formula, space group, theory, result
Na4U3MoN8, "R-3m, no. 166", r2SCAN, cell volume per atom 14.0 Å³/atom
epsilon-vanadyl phosphate, "Cc, no. 9", r2SCAN, "κ_lat along the a axis at 300 K from the phonon Boltzmann equation in r2SCAN 7.98 W/(m K); κ_lat,b (300 K, BTE, r2SCAN) 3.57 W/(m K); lattice contribution to the c-axis thermal conductivity at 300 K from Boltzmann transport theory at the r2SCAN level 6.90 W/(m K); phonon mean-free-path at a normalised accumulated thermal conductivity of 0.5 at 300 K (Peierls–Boltzmann equation, r²SCAN) 21.6 nm; isotopically pure average lattice thermal conductivity at 300 K (r2SCAN, BTE) 5.36 W/(m K); 4ph scattering rate Γ_4ph normalised by the total rate for heat-carrying modes at 300 K (BTE with r2SCAN force constants) 15.2 %"